Al1 C1 Lu1 (space group P2₁/m, #11) by HSE -> volume of the conventional unit cell (Z = 2) 92.90 Å³
Cd1 Se2 Te2 Zn3 (space group Pm, #6) by GGA-PBEsol -> cell volume V (8 atoms) 211.2 Å³
wurtzite InSb (space group P63mc) by SevenNet-0 (machine-learned potential) -> unit cell volume 146.2 Å³, number of atoms in the cell 4, volume per atom 36.55 Å³
Ba1 Br1 Pt1 Sr1 (space group P2₁/m, #11) by HSEsol -> unit-cell volume 252.5 Å³, number of formula units Z 2
Fr1 H1 Pd1 (space group Cmcm, #63) by GGA-PBEsol -> unit cell volume (12 atoms) 313.3 Å³
Cu4 Se2 Si1 Sn1 Te4 (space group Cm, #8) by AM05 -> volume of the unit cell (24 atoms) 619.5 Å³
Cu1 N2 Ti1 Tl1 (space group P-4m2, #115) by PET-OMat-S (machine-learned potential) -> unit cell volume (Z = 1) 83.94 Å³
Cs1 Rb1 Si4 Sr1 (space group R3, #146) by r²SCAN -> unit cell volume (hexagonal axes, Z = 12) 2757 Å³
Bi2 Ni1 S6 Si1 (space group P2₁/c, #14) by r2SCAN+rVV10 -> unit-cell volume 945.6 Å³, number of formula units Z 4
BiS₂ (bismuth disulfide) (space group C2/m, #12) by GGA-PBE -> cell volume 611.4 Å³, number of atoms in the cell 24, volume per atom 25.47 Å³
beta-mercury sulfide (space group F-43m, #216) by PET-OMat-S (machine-learned potential) -> unit cell volume 215.8 Å³, number of formula units Z 4, volume per atom 26.98 Å³
Mg1 S4 Zn3 (space group I-42m, #121) by r2SCAN+rVV10 -> cell volume 321.8 Å³, number of formula units Z 2